At the PET-OMat-S (machine-learned potential) level, InAl₇N₄P₄ [Cm] shows a unit cell volume of 499.9 Å³, a number of formula units Z of 2 and a volume per atom of 15.62 Å³.

According to GFN1-xTB (tight binding), ordered AlP₀.₅As₀.₅ [F4̄3m] has a unit cell volume of 1372 Å³ and a number of atoms in the cell of 64.